{"formula": "Ag4In3Ni", "sg": "P2/m, No. 10", "case": "+3% isotropic strain within the (100) plane", "xc": "r2SCAN", "longest distance from Ag to its first shell of neighbours [Å]": 3.931}